crystal, space group, theory, remark, result
ZrTiSi2, Cmmm, PBE, -, unit cell volume 131.2 Å³; number of formula units Z 2
InAlAsSb, Pmm2, BLYP+D3(BJ), -, cell volume 114.9 Å³; number of formula units Z 1
β-gallia, C2/m, PET-OMat-S (machine-learned potential), -, volume of the unit cell 220.0 Å³; number of atoms in the cell 20
Nb2Ti4Mo3, P-3m1, SevenNet-0 (machine-learned potential), doubtful: it relaxed to a cell whose proportions differ from the given one's by over 8%, cell volume (9 atoms) 148.6 Å³
BaSrCa2Bi2O, I4mm, HSE06, -, unit cell volume 424.4 Å³; number of formula units Z 2
Mg3ZnHgSTe4, Cm, r2SCAN, -, unit cell volume 1236 Å³; number of formula units Z 4
AgAuS2, C2/m, r2SCAN+D3(BJ), -, conventional cell volume 160.0 Å³; number of formula units Z 2
copper indium oxide, P3m1, PBEsol, -, volume of the unit cell (4 atoms) 55.02 Å³